DFT results

| Compound | Symmetry | Case | expt. | Functional | Remark | Result |
|---|---|---|---|---|---|---|
| monoclinic Al2O3 | #14 | - | Al2O3 (hR10, R-3c): band gap 8.7 eV (ceramic, >99% purity); Al2O3 (α, R-3c): band gap 8.8 eV (300 K) | HSE06 | - | calculated least direct gap 6.21 eV; calculated band gap with spin-orbit coupling 6.21 eV |
| Ta3Te | Pm-3n | - | - | PBEsol | - | formation energy 0.02 eV/atom |
| tetragonal GaAgCu | #129 | - | - | r2SCAN | - | interband ε2 (0.5 eV) 50; interband ε2 (0.75 eV) 16; interband ε2 (1 eV) 17; interband ε2 (1.25 eV) 17; interband ε2 (1.5 eV) 16; interband ε2 (2 eV) 17 |
| celestine (SrSO4) | - | - | formation enthalpy -1444.7 kJ/mol (298 K) | rVV10 | - | formation energy -2.32 eV/atom |
| tetragonal GaInCr8 | #83 | - | - | r2SCAN | - | density of states within about 0.2 eV of the Fermi level 0.099 states/eV per atom; largest spin moment on one atom 2.354 μB |
| fluorite AmO2 | - | - | - | PBEsol | without LO-TO splitting | highest zone-center phonon frequency 436 cm-1 |
| rhombohedral Ca3NaSbO6 | #167 | - | - | r2SCAN | - | field gradient Vzz (O) 6.96 ×10²¹ V/m²; field gradient's asymmetry (O) 0.15; quadrupole coupling size (O) 4.31 MHz; highest NQR line (O) 1.29 MHz |
| orthorhombic Cu2Nd2O5 | #55 | - | - | r2SCAN | - | bulk modulus 146 GPa |
| orthorhombic CdRbCl3 | #62 | Cd interstitial (Cd_i) | - | HSE06 | further charges may be stable | transition level above valence band (+2/0) 3.22 eV; transition level below conduction band (+2/0) 1.90 eV |
| monoclinic PtNa2H8 | #12 | - | - | r2SCAN | - | electrons per atom (filled shells, Pt 5d) 8.8; band centre from the valence band top (filled shells, Pt 5d) -2.03 eV; electrons per atom (filled shells, H 1s) 1.2; band centre from the valence band top (filled shells, H 1s) -2.33 eV |
| K2Ba(CO3)2 | R-3m | - | - | r2SCAN | - | mean electron effective mass 0.75 m_e |
| Fm-3m RbF(100) on P4/nmm ThOS(001) | - | - | - | r2SCAN+rVV10 with HSE06 band edges | - | valence offset (film less substrate) -1.64 eV; conduction offset (film less substrate) 4.26 eV |
| orthorhombic AlAgK2Sb2 | #72 | temperature: 300 | - | Boltzmann equation in r2SCAN | - | mean width of the phonons, as a share of their frequency, at 300 K by the Boltzmann equation in r2SCAN 18.10 % |
| triclinic HfNa2Si2O7 | #2 | substitutional F on the O site (F_O), 2i site, fractional coordinates 0.39, 0.37, 0.66, growth regime where this defect forms most readily | - | r2SCAN with HSE06 band edges | - | formation energy with Fermi level in mid gap 0.08 eV |
| orthorhombic NpScCsS5 | #63 | - | - | r2SCAN+rVV10 | - | calculated band gap 0.44 eV |
| monoclinic CdSr2O2Cl2 | #12 | - | - | r2SCAN | - | energy above hull 25 meV/atom; cohesive energy 4.29 eV/atom; density 4.27 g/cm³ |
| orthorhombic CaSr3SO3 | #38 | - | - | HSE06 | doubtful: it includes the strain energy of another functional's geometry | energy of mixing from Sr3CaO4 and Sr3CaS4 in the Cmmm structure 126.0 meV/atom |
| tetragonal Ca2Ba2Sb2S | #139 | - | - | r2SCAN+rVV10 | - | bulk modulus 39 GPa |
| MnNiPdSe6 | P312 | - | - | HISS | not the ground state | largest spin moment on one atom 3.850 μB |
| α-CaF2 | - | F interstitial complexed with an interstitial H atom (F_i–H_i) | - | HSE06 | the host may rearrange around F_i(+1) | binding energy (positive if they attract) (Fermi level at the host's own trapped hole's level) -0.17 eV |
| NbWMoSe6 | Cm | sheet, 1 layer | - | r2SCAN+D3(BJ) | - | cleavage energy 0.50 J/m2 |
| monoclinic SrP2O6 | #15 | - | - | r2SCAN | - | mean electron effective mass 0.52 m_e |
| rhombohedral CaSr8Ba6 | #148 | (10-11) facet, thickness t = 8.6 Å | - | TASK | - | calculated band gap 0.00 eV |
| monoclinic MgCu2SiSe3S | #8 | substitutional Al on the Si site (Al_Si), under the most favorable growth conditions for the defect | - | r2SCAN with HSE06 band edges | - | formation energy with Fermi level in mid gap 0.01 eV |
| tetragonal BiGaPt2Zr2 | #122 | - | - | r2SCAN | - | strongest infrared line 155 cm-1; strongest infrared line's intensity 223 km/mol; total infrared intensity 938 km/mol; highest polar longitudinal frequency 232 cm-1 |
| rhombohedral RuCo2La | #160 | - | - | r2SCAN | - | plasma frequency 2.02 eV; rms Fermi velocity 2.31 ×10⁵ m/s; resistivity times mean free path 33.3 ×10⁻¹⁶ Ω m²; lowest plasma frequency 1.32 eV; highest plasma frequency 2.29 eV; resistivity times mean free path along best axis 25.3 ×10⁻¹⁶ Ω m² |
| tetragonal Pu2Rb3O7 | #139 | - | - | r2SCAN | - | energy above hull 56 meV/atom; cohesive energy 4.93 eV/atom; density 6.82 g/cm³; formation energy with spin-orbit coupling -2.610 eV/atom |
| rhombohedral Hf2AsP | #160 | - | - | r2SCAN | - | field gradient Vzz (As) 0.56 ×10²¹ V/m²; field gradient's asymmetry (As) 0.00; quadrupole coupling size (As) 4.22 MHz; highest NQR line (As) 2.11 MHz; field gradient Vzz (P) 0.89 ×10²¹ V/m²; field gradient's asymmetry (P) 0.00 |
| trigonal BiSbSSe2 | #156 | - | - | rVV10 | - | shear modulus (Hill average) 15.55 GPa; Young's modulus (Hill average) 40.78 GPa; elastic constant C11 78.59 GPa; elastic constant C12 27.01 GPa; elastic constant C13 20.62 GPa; elastic constant C33 44.89 GPa |
| tetragonal CuSr2F6 | #139 | - | - | r2SCAN | - | electron mass (in the ab plane) 3.9 m_e |
| hexagonal InPdY | #189 | - | - | r2SCAN | - | interband ε2 (3 eV) 11; interband ε2 (5 eV) 6.8 |
| tetragonal Pt6RhFe | #123 | - | - | r2SCAN | - | interband ε2 (3 eV) 14; interband ε2 (5 eV) 5.1 |